Computed values

- BaRh5Si3 in Cmcm, orthorhombic: DFT-r2SCAN ε_2^inter(3 eV) 11, ε_2^inter(5 eV) 5.0